Computed values

Mg2FeOF4 (Cmcm) by r²SCAN (remark: another spin order may be lower) => magnetic moment 4.0 μB per formula unit
Ca3Pa2PuP6 (C2/m) by r²SCAN => magnetic moment 5.66 μB per formula unit